First-principles data

Crystal  Space group  Functional  Volume of the conventional unit cell (Z = 2) [Å³]
ZrGe3O8  C2/m  MACE-MPA-0 (machine-learned potential)  253.8